Computed values

formula; symmetry; theory; result
D022 tantalum trialuminide; -; HSE06 + SOC; "undoped thermopower at 300 K with ∇T along a -5 μV/K; undoped thermopower at 600 K with ∇T along a 6 μV/K; undoped thermopower at 900 K with ∇T along a 13 μV/K; intrinsic Seebeck coefficient along the c axis at 300 K -53 μV/K; intrinsic Seebeck coefficient along the c axis at 600 K -41 μV/K; intrinsic Seebeck coefficient along the c axis at 900 K -32 μV/K"
NaV3O7; C2; r²SCAN+U shifted to the HSE06 gap; "refractive index n for 589 nm light polarised nearly normal to the b–c plane 2.37; RI at 589 nm (along b) 2.41; refractive index at 7° from [001] at a wavelength of 589 nm 2.42"